1. NdMgGa in P-62m, (10-10) surface, ending in Mg over Ga: DFT-r2SCAN electron work function 3.74 eV
2. TaCoGe in Pnma, (001) surface, ending in Co over Ge: DFT-r2SCAN electron work function 4.54 eV